First-principles data

| Formula | Space group | Functional | Result |
|---|---|---|---|
| RhCuAl2 | P4mm | DFT (PBE) | cell volume V 56.07 Å³; number of atoms in the cell 4 |
| NaTaO2 | P63/mmc, no. 194 | AM05 | unit cell volume (8 atoms) 86.45 Å³ |
| CaIr2Al2 | P4/mbm | DFT (r2SCAN) | unit-cell volume 160.4 Å³; number of formula units Z 2 |
| MgCu2Al3 | P4/mmm | DFT (PBEsol) | cell volume (Z = 1) 88.94 Å³; volume per atom 14.82 Å³ |
| Cs2KYF6 | Fm-3m, no. 225 | DFT (r2SCAN) | unit cell volume 840.4 Å³; number of formula units Z 4 |
| In7P4As3 | R3m | DFT (PBEsol) | cell volume (hexagonal axes, 42 atoms) 1117 Å³ |
| half-Heusler ScAuSn | - | DFT (r2SCAN) | unit cell volume 270.1 Å³; number of formula units Z 4 |
| HfVO4 | P21212, no. 18 | DFT (r2SCAN) | volume of the unit cell 131.5 Å³; number of formula units Z 2 |
| NbTa2ReS8 | P3m1, no. 156 | PBE+D3(BJ) | cell volume 220.6 Å³; number of atoms in the cell 12 |
| C12H4I4O2S4 | P-1, no. 2 | r²SCAN+D3(BJ) | cell volume 438.2 Å³; number of formula units Z 1; volume per atom 16.85 Å³ |
| olivine-type Mg2SiSe4 | - | r²SCAN+rVV10 | cell volume V 645.7 Å³; number of atoms in the cell 28 |
| TlSb2O3I | R3, no. 146 | r²SCAN+rVV10 | cell volume V (hexagonal axes, Z = 3) 530.5 Å³; volume per atom 25.26 Å³ |